Computed values

crystal, space group, case, functional, result
(11-20)-oriented RbCrSe₂ surface, R3m, slab thickness = 7.6 Å, BLYP, surface ionization energy 2.72 eV
K₃Na₃MgCl₈, R-3m, -, r2SCAN+rVV10, energy above hull 35 meV/atom; cohesive energy 3.44 eV/atom; density 2.07 g/cm³